DFT results

K3UI2Cl6 [C2/m] by r²SCAN+U → me* (DOS) 13 m0, effective conduction band density of states (300 K) 1.2e+21 cm⁻³, spacing of the two lowest conduction bands in the spin channel of the CBM 0.00 eV, separation between Ec↑ and Ec↓ 0.51 eV, hole effective mass 5.4 m0, density-of-states mass md* for holes 5.9 m0
monoclinic Ba₃As₂S₇ [C2/c, no. 15] by r²SCAN+rVV10 → me* (DOS) 3.7 m0, effective conduction band density of states (300 K) 1.8e+20 cm⁻³, energy distance from the lowest conduction band to the next 0.00 eV, hole effective mass 15 m0, density-of-states mass md* for holes 11 m0, valence-band effective DOS at 300 K 8.7e+20 cm⁻³
orthorhombic NaAlSiS₄ [Cmcm, no. 63] by DFT (r2SCAN) → me* (DOS) 0.66 m0, effective conduction band density of states (300 K) 1.4e+19 cm⁻³, energy distance from the lowest conduction band to the next 0.46 eV, hole effective mass 1.4 m0, density-of-states mass md* for holes 6.4 m0, valence-band effective DOS at 300 K 4.1e+20 cm⁻³
monoclinic Li₃TbY₂S₆ [C2/m, no. 12] by DFT (r2SCAN) → me* (DOS) 1.2 m0, effective conduction band density of states (300 K) 3.4e+19 cm⁻³, energy distance from the lowest conduction band to the next 0.61 eV, hole effective mass 0.97 m0, density-of-states mass md* for holes 2.7 m0, valence-band effective DOS at 300 K 1.1e+20 cm⁻³